Calculated properties

At the r2SCAN+rVV10 with HSE06 band edges level, interstitial Cl (Cl_i) in orthorhombic RbCdCl3 (rubidium cadmium chloride) in Pnma, orthorhombic shows a spectral width of the emission at room temperature (e⁻ capture, initial q = 0) of 0.62 eV.
According to r2SCAN with HSE06 band edges, an O-site vacancy (V_O) in trirutile zinc tantalate (4f site at (0.31, 0.31, 0)) (remark: further charges may be stable) has an emission linewidth at room temperature for hole capture by the 0 charge state of 0.72 eV.